Computed values

FeCo6 (R-3m) by r2SCAN → bulk modulus B 204 GPa
ordered GaAs0.8Sb0.2 (No. 119) by HSE06 → calculated band gap Eg 0.90 eV
LaBiScO2 (Cmcm) by r2SCAN (remark: elastically unstable) → elastic modulus c44 -0.3 GPa, elastic modulus c55 34.9 GPa, elastic modulus c66 -4.8 GPa
GeN2Br2 (No. 12) by r2SCAN+rVV10 shifted to the HSE06 gap → n∞ 2.11, high-frequency dielectric constant ε∞ 4.45, refractive index at a wavelength of 589 nm 2.22, birefringence Δn at long wavelengths 0.121, Δn(589 nm) 0.145, Abbe no. 13
Sc4CoPd2 (R-3m) by r2SCAN with spin–orbit coupling → MCA constant 0.068 MJ/m³, magneto-crystalline anisotropy energy E_MCA 0.057 meV per magnetic atom
Rh5RuY6 (No. 65) by r2SCAN → dip position in the reflection spectrum 420 nm, R at the reflectance dip 35 %
CdSe (I4/m) by r2SCAN+rVV10 shifted to the HSE06 gap → n∞ 2.31, high-frequency dielectric constant ε∞ 5.34, refractive index at a wavelength of 589 nm 2.63, birefringence Δn at long wavelengths 0.002, Δn(589 nm) 0.156, lowest photon energy with direct absorption coefficient α_dir ≥ 1 μm⁻¹ 1.79 eV; vs measured: CdSe (P63mc): refractive index 2.5 (300 K), size of the birefringence 0.0195 (single crystal, at 2600 nm); CdSe (wurtzite, P63mc): electronic permittivity 6.1 (averaged)
ordered NiGa0.8Al0.2 (No. 123) by r2SCAN → plasma energy ħω_p 6.95 eV, rms band velocity at the Fermi level 7.40 ×10⁵ m/s, ρ0 × λ 7.67 ×10⁻¹⁶ Ω m², lowest Drude plasma frequency 6.69 eV, largest principal plasma frequency 7.07 eV, ρ0λ along the best axis 7.41 ×10⁻¹⁶ Ω m²
Pd2YGeSi (No. 107) by r2SCAN → Ge 4p orbital occupancy per atom 3.0, occupied Ge 4p band center relative to the Fermi level -3.50 eV, Si 3p orbital occupancy per atom 2.9, occupied Si 3p band center relative to the Fermi level -3.75 eV
VSi (No. 198) by PBEsol → atomic volume 13.0 Å³ per atom
PtY4Te (No. 62) by r2SCAN → E_form -1.00 eV per atom
Pb2TlRbCl6 (No. 146), on the lattice of KTlPb2Cl6 by r2SCAN (remark: without LO-TO splitting) → top zone-centre optical mode 246 cm-1